Computed values

Within HSE06 with spin–orbit coupling, electrons in tetragonal AlPt2Hf2Sb (No. 122) is found to have a highest power factor over relaxation time (300 K) of 11 ×10¹⁰ W/(m K² s), a highest power factor over relaxation time (600 K) of 28 ×10¹⁰ W/(m K² s) and a highest power factor over relaxation time (900 K) of 50 ×10¹⁰ W/(m K² s). Holes in orthorhombic Ca3SrSi2 (No. 26) was studied in r2SCAN with spin–orbit coupling (remark: The undoped crystal's own electrons and holes change the coefficient by 10 μV/K or more up to 10¹⁸ per cm³ at 600 K and up to 10¹⁹ at 900 K, and the second set's often at heavier doping and lower temperature too. Those values, of which some even have their sign reversed, hang on the gap, and on giving electrons and holes the same relaxation time. r2SCAN usually makes a gap too narrow. HSE06 gives these bands a gap of 0.81 eV), where its highest power factor over relaxation time (300 K) equals 7.4 ×10¹⁰ W/(m K² s), its highest power factor over relaxation time (600 K) equals 18 ×10¹⁰ W/(m K² s) and its highest power factor over relaxation time (900 K) equals 26 ×10¹⁰ W/(m K² s). Holes in rhombohedral Bi2Ba3O8 (No. 166) was studied in r2SCAN with spin–orbit coupling, where its highest power factor over relaxation time (with a coefficient of at least 100 microvolt per K, 300 K) equals 8.2 ×10¹⁰ W/(m K² s). Holes in monoclinic Ta3O6N (No. 8) was studied in HSE06 with spin–orbit coupling, where its highest power factor over relaxation time (300 K) equals 6.7 ×10¹⁰ W/(m K² s), its highest power factor over relaxation time (600 K) equals 7.4 ×10¹⁰ W/(m K² s) and its highest power factor over relaxation time (900 K) equals 8.0 ×10¹⁰ W/(m K² s). Within HSE06 with spin–orbit coupling, electrons in monoclinic BiAgO2 (No. 11) is found to have a highest power factor over relaxation time (300 K) of 3.6 ×10¹⁰ W/(m K² s), a highest power factor over relaxation time (600 K) of 13 ×10¹⁰ W/(m K² s) and a highest power factor over relaxation time (900 K) of 27 ×10¹⁰ W/(m K² s). Within HSE06 with spin–orbit coupling, holes in SrLa2Ta2N6 (I4/mmm) is found to have a highest power factor over relaxation time (300 K) of 6.1 ×10¹⁰ W/(m K² s), a highest power factor over relaxation time (600 K) of 17 ×10¹⁰ W/(m K² s) and a highest power factor over relaxation time (900 K) of 29 ×10¹⁰ W/(m K² s). Holes in tetragonal Be2SeS (No. 115) was studied in HSE06 with spin–orbit coupling, where its highest power factor over relaxation time (with a coefficient of at least 100 microvolt per K, 300 K) equals 8.3 ×10¹⁰ W/(m K² s) and its highest power factor over relaxation time (with a coefficient of at least 100 microvolt per K, 600 K) equals 32 ×10¹⁰ W/(m K² s). Electrons in delta-potassium hexafluoroaluminate was studied in r2SCAN with spin–orbit coupling, where its highest power factor over relaxation time (300 K) equals 3.1 ×10¹⁰ W/(m K² s), its highest power factor over relaxation time (600 K) equals 8.7 ×10¹⁰ W/(m K² s) and its highest power factor over relaxation time (900 K) equals 16 ×10¹⁰ W/(m K² s). Within HSE06 with spin–orbit coupling, electrons in triclinic BaPF7 (No. 2) is found to have a highest power factor over relaxation time (300 K) of 3.2 ×10¹⁰ W/(m K² s), a highest power factor over relaxation time (600 K) of 8.9 ×10¹⁰ W/(m K² s) and a highest power factor over relaxation time (900 K) of 16 ×10¹⁰ W/(m K² s). Within HSE06 with spin–orbit coupling, electrons in beta-magnesium sulfate is found to have a highest power factor over relaxation time (300 K) of 3.0 ×10¹⁰ W/(m K² s), a highest power factor over relaxation time (600 K) of 8.2 ×10¹⁰ W/(m K² s) and a highest power factor over relaxation time (900 K) of 15 ×10¹⁰ W/(m K² s). Within HSE06 with spin–orbit coupling, electrons in tetragonal Ag5LaF8 (No. 119) is found to have a highest power factor over relaxation time (300 K) of 3.1 ×10¹⁰ W/(m K² s), a highest power factor over relaxation time (600 K) of 8.6 ×10¹⁰ W/(m K² s) and a highest power factor over relaxation time (900 K) of 15 ×10¹⁰ W/(m K² s). Within HSE06 with spin–orbit coupling, electrons in orthorhombic silica (No. 20) is found to have a highest power factor over relaxation time (300 K) of 3.1 ×10¹⁰ W/(m K² s), a highest power factor over relaxation time (600 K) of 8.6 ×10¹⁰ W/(m K² s) and a highest power factor over relaxation time (900 K) of 16 ×10¹⁰ W/(m K² s). Electrons in orthorhombic BiSbS3 (No. 62) was studied in HSE06 with spin–orbit coupling, where its highest power factor over relaxation time (300 K) equals 6.3 ×10¹⁰ W/(m K² s), its highest power factor over relaxation time (600 K) equals 13 ×10¹⁰ W/(m K² s) and its highest power factor over relaxation time (900 K) equals 17 ×10¹⁰ W/(m K² s). Within HSE06 with spin–orbit coupling, holes in Ag2HfTeO6 (R3) is found to have a highest power factor over relaxation time (300 K) of 25 ×10¹⁰ W/(m K² s), a highest power factor over relaxation time (600 K) of 29 ×10¹⁰ W/(m K² s) and a highest power factor over relaxation time (900 K) of 28 ×10¹⁰ W/(m K² s). Within HSE06 with spin–orbit coupling, electrons in CaBPO5 (P3121) is found to have a highest power factor over relaxation time (300 K) of 3.0 ×10¹⁰ W/(m K² s), a highest power factor over relaxation time (600 K) of 8.1 ×10¹⁰ W/(m K² s) and a highest power factor over relaxation time (900 K) of 14 ×10¹⁰ W/(m K² s). Within r2SCAN with spin–orbit coupling, holes in K3(B12H12)Br (R-3m) is found to have a highest power factor over relaxation time (300 K) of 9.8 ×10¹⁰ W/(m K² s), a highest power factor over relaxation time (600 K) of 9.8 ×10¹⁰ W/(m K² s) and a highest power factor over relaxation time (900 K) of 8.9 ×10¹⁰ W/(m K² s).